Computed values

PET-OMat-S (machine-learned potential) gives Ni2BC in Pm, monoclinic a unit cell volume (Z = 1) of 32.52 Å³.

r2SCAN+rVV10 predicts that RuMn3TiP4 in C2/m, monoclinic has a unit cell volume (Z = 4) of 494.6 Å³.

PBE gives BiBaLi in P-62m, hexagonal a unit cell volume (Z = 3) of 308.6 Å³.

r2SCAN gives ScSiO in R-3m a unit cell volume (hexagonal axes) of 263.8 Å³ and a number of formula units Z of 6.

r2SCAN gives V5TaC4 in C2/m, monoclinic a unit cell volume of 216.2 Å³ and a number of formula units Z of 2.

MACE-MPA-0 (machine-learned potential) gives Zn3BeSTe3 in R3m, rhombohedral a unit cell volume (hexagonal axes) of 614.1 Å³, a number of atoms in the cell of 24 and a volume per atom of 25.59 Å³.

LDA predicts that Mg3Li5 in Cmmm, orthorhombic has a unit cell volume of 303.8 Å³ and a number of formula units Z of 2.

r2SCAN predicts that Cu2Ba3Ge4 in C2/m, monoclinic has a unit cell volume of 478.1 Å³ and a number of formula units Z of 2.

PBE gives ZnHg2Te3 in C2, monoclinic a unit cell volume (12 atoms) of 377.3 Å³ and a volume per atom of 31.44 Å³.

PBEsol predicts that InCoSrO6 in P-31c, trigonal has a unit cell volume (Z = 2) of 249.1 Å³.

r2SCAN predicts that Hg4CdMgP4 in C2/m, monoclinic has a unit cell volume (20 atoms) of 442.6 Å³ and a volume per atom of 22.13 Å³.

HSE06 predicts that Cu2MgSnSe4 (copper magnesium tin selenide) in I-4, tetragonal has a unit cell volume (16 atoms) of 389.0 Å³.

PET-OMat-S (machine-learned potential) predicts that Pd4Co2Fe in R-3m, rhombohedral has a unit cell volume (hexagonal axes, 21 atoms) of 290.0 Å³ and a volume per atom of 13.81 Å³.

PBEsol gives Lu3Zn2Ga in P4/mmm a unit cell volume of 121.2 Å³, a number of atoms in the cell of 6 and a volume per atom of 20.20 Å³.

r2SCAN gives ZnNi2Hf in P4/mmm, tetragonal a unit cell volume (Z = 1) of 55.23 Å³ and a volume per atom of 13.81 Å³.

r2SCAN gives Co4NbTa3Si4 in P-43m, cubic a unit cell volume of 175.1 Å³ and a number of formula units Z of 1.

PBEsol gives RuSc6S2 in P-62m, hexagonal a unit cell volume of 163.7 Å³, a number of atoms in the cell of 9 and a volume per atom of 18.19 Å³.

r2SCAN+D3(BJ) gives C16H4F6P2S2 in P-1, triclinic a unit cell volume of 368.6 Å³ and a number of formula units Z of 1.

PBEsol predicts that OsS2 (osmium disulfide) in Pnnm, orthorhombic has a unit cell volume of 91.32 Å³, a number of formula units Z of 2 and a volume per atom of 15.22 Å³.

r2SCAN+rVV10 predicts that Ge2TaSe4 in C2/m has a unit cell volume of 958.9 Å³, a number of atoms in the cell of 42 and a volume per atom of 22.83 Å³.

PBEsol predicts that BeTeO4 in I-4 has a unit cell volume (12 atoms) of 179.5 Å³ and a volume per atom of 14.96 Å³.

PBE predicts that Ni5Co3Si8 in Pm, monoclinic has a unit cell volume of 192.4 Å³, a number of atoms in the cell of 16 and a volume per atom of 12.03 Å³.

r2SCAN predicts that W2AcRbO8 in C2/m, monoclinic has a unit cell volume of 739.7 Å³ and a number of atoms in the cell of 48.

r2SCAN gives TiHf5C5 in C2/m, monoclinic a unit cell volume of 289.7 Å³, a number of formula units Z of 2 and a volume per atom of 13.17 Å³.

PET-MAD-S 1.6+D3(BJ) (machine-learned potential) gives cassiterite (tin dioxide) a unit cell volume (Z = 2) of 71.99 Å³ and a volume per atom of 12.00 Å³.

HSE06 predicts that B3 beryllium selenide has a unit cell volume of 136.1 Å³, a number of atoms in the cell of 8 and a volume per atom of 17.01 Å³.

r2SCAN+rVV10 gives LiAgB2O4 in P21 a unit cell volume of 161.1 Å³ and a number of atoms in the cell of 16.

r2SCAN gives MoSrS4 in I41/amd, tetragonal a unit cell volume of 699.3 Å³ and a number of formula units Z of 4.

MACE-MPA-0 (machine-learned potential) gives GaCoZr in P-62m, hexagonal a unit cell volume (Z = 3) of 140.4 Å³ and a volume per atom of 15.60 Å³.

PBEsol predicts that hexagonal LaBr3 in P63/m has a unit cell volume (Z = 2) of 241.8 Å³.

PBEsol predicts that rock-salt InAs in Fm-3m has a unit cell volume (Z = 4) of 180.4 Å³.

PBE predicts that MgCuO2 in Ama2 has a unit cell volume of 403.7 Å³ and a number of formula units Z of 8.